First-principles data

With DFT-r2SCAN, we obtain for La<sub>2</sub>AgGa<sub>2</sub> [C2/m] an energy above the hull (EAH) of 30 meV per atom, a cohesive energy of 3.87 eV per atom, a N(E<sub>F</sub>) of 0.69 per eV per atom, a bare Sommerfeld coefficient of 8.10 mJ/(mol K²) and a density of 6.82 g/cm^3.

Calculations on DyZnAl [P63/mmc] with DFT-r2SCAN yield an energy above the hull (EAH) of 13 meV per atom, a N(E<sub>F</sub>) of 0.61 per eV per atom, a bare Sommerfeld coefficient of 4.32 mJ/(mol K²) and a density of 6.90 g/cm^3.

With DFT-r2SCAN, we obtain for Ag<sub>3</sub>Zn<sub>13</sub> [Amm2] an energy above the hull (EAH) of 48 meV per atom, a cohesive energy of 1.72 eV per atom, a N(E<sub>F</sub>) of 0.30 per eV per atom, a bare Sommerfeld coefficient of 11.4 mJ/(mol K²) and a density of 8.26 g/cm^3.

With DFT-r2SCAN, we obtain for Cu<sub>4</sub>AgAu<sub>5</sub> [P4/mmm] an energy above the hull (EAH) of 0.0 meV per atom, a cohesive energy of 3.62 eV per atom, a N(E<sub>F</sub>) of 0.28 per eV per atom, a bare Sommerfeld coefficient of 6.7 mJ/(mol K²), a density of 14.82 g/cm^3 and a SOC-corrected formation energy of -0.071 eV per atom.